DFT results

Task: estimate the r2SCAN with hybrid band edges result for the amorphous Nb$_{0.5}$Zr$_{0.5}$O$_{1.64}$N$_{0.41}$–4H-SiC interface (remark: a learned potential made the glass; this method failed a lab check: barrier for electrons).
Answer: electron barrier -0.601 eV

Q: What does r2SCAN with HSE06 band edges give for Ag on top of In$_{2}$AsP (110) (remark: this method failed a lab check: a barrier's change between two contacts on one III–V crystal; this method failed a lab check: a barrier's change between two nitrides or other such compounds on Si or Ge)?
A: The electron barrier is 0.11 eV and the hole barrier is 0.64 eV.

Task: estimate the r2SCAN with HSE06 band edges result for V$_{3}$Si on top of Si (111), with segregated Al (remark: this method failed its lab check).
Answer: electron barrier 0.32 eV and hole barrier 0.80 eV

Q: What does r2SCAN+rVV10 with HSE06 band edges give for Re(0001) on Al-ended LiAlO2(101) (γ-LiAlO2 structure)?
A: The electron barrier is 3.21 eV.

Task: estimate the r2SCAN+rVV10 with HSE06 band edges result for Cr (110) bonded to ZrSiO$_{4}$ (100).
Answer: electron barrier 1.79 eV

Task: estimate the r2SCAN with HSE06 band edges result for YS on top of 3C-SiC (001) (remark: this method failed its lab check).
Answer: electron barrier 0.61 eV and hole barrier 1.61 eV

Task: estimate the r2SCAN with HSE06 band edges result for Sr on top of ZnTe (110) (remark: this method failed a lab check: a barrier's change between two contacts on one III–V crystal; this method failed a lab check: a barrier's change between two nitrides or other such compounds on Si or Ge).
Answer: electron barrier 0.71 eV and hole barrier 1.25 eV

Q: What does r2SCAN with HSE06 band edges give for RhPb$_{2}$ on top of AlAs (001) (remark: this method failed its lab check)?
A: The electron barrier is 0.85 eV and the hole barrier is 1.14 eV.

Q: What does r2SCAN+rVV10 with HSE06 band edges give for the PtTe$_{2}$/GaTe monolayer contact (remark: this method failed a lab check: a barrier's change between two contacts, against spectra)?
A: The electron barrier is 0.814 eV and the hole barrier is 1.308 eV.

Task: estimate the r2SCAN+rVV10 with HSE06 band edges result for cubic BaSe (100) with a monoclinic Nb$_{2}$Se$_{3}$ (10-1) overlayer (remark: this method failed a lab check: a barrier's change between two metals on one substrate).
Answer: electron barrier 1.82 eV and hole barrier 0.85 eV

Q: What does r2SCAN with HSE06 band edges give for TiAl on β-Ga2O3(010) (remark: this method failed its lab check)?
A: The electron barrier is 0.11 eV and the hole barrier is 4.08 eV.

Task: estimate the r2SCAN+rVV10 with HSE06 band edges result for the NbC (100)/MoS$_{2}$ monolayer contact (remark: this method failed a lab check: a barrier's change between two contacts, against spectra).
Answer: electron barrier 0.199 eV and hole barrier 1.88 eV